First-principles data

compound, space group, case, functional, result
Li2Sn(OH)6, P21/c, electrons, HSE06 + SOC, "S (900 K, doping 1e+18 cm⁻³) -546 μV K⁻¹; S (900 K, doping 1e+19 cm⁻³) -350 μV K⁻¹; S (900 K, doping 1e+20 cm⁻³) -167 μV K⁻¹"
elpasolite Cs2NaErCl6, -, holes, HSE06, "S (900 K, doping 1e+18 cm⁻³) 838 μV K⁻¹; S (900 K, doping 1e+19 cm⁻³) 639 μV K⁻¹; S (900 K, doping 1e+20 cm⁻³) 441 μV K⁻¹; S (900 K, doping 1e+21 cm⁻³) 243 μV K⁻¹"